DFT results

Ag-Cu-Sn compound Ag2CuSn in P4/mmm, No. 123 by HSE06 -> N(E) within ~0.2 eV of E_F 0.268 states/eV per atom, average Fermi velocity 12.25 10⁵ m/s
lutetium oxide LuO3 in Cmcm, No. 63, +2% biaxial strain in the (001) plane, other dimensions held by HSE06 -> N(E) within ~0.2 eV of E_F 0.310 states/eV per atom, energy relative to the unstrained structure 5.732 meV/atom, avg. in-plane stress (+ = tension) 3.788 GPa